Computed values

According to Stillinger-Weber (force field), Hg3 S2 Se1 in Imm2 has a cell volume V of 313.0 Å³ and a number of atoms in the cell of 12.